{"formula": "Sr5Ca5Sb6", "sg": "No. 38", "xc": "r²SCAN+rVV10", "volume [Å³/atom]": 33.1}
{"formula": "TlAg2CdCl8", "sg": "No. 10", "xc": "r²SCAN+rVV10", "nearest neighbours (Ag–Cl) [Å]": 2.53, "nearest neighbours (Tl–Cl) [Å]": 2.59, "nearest neighbours (Cd–Cl) [Å]": 2.62}
{"formula": "8H-SiC", "sg": "P63mc", "case": "interstitial Li, in the growth that favours it most", "xc": "r²SCAN with HSE06 band edges", "formation energy with Fermi level at valence band top (charge +1) [eV]": -0.19}
{"formula": "LiCu2Si(110) surface", "sg": "No. 225", "case": "LiCu2Si termination above LiCu2Si", "xc": "r2SCAN meta-GGA", "tensile surface stress averaged over directions [N/m]": 0.7}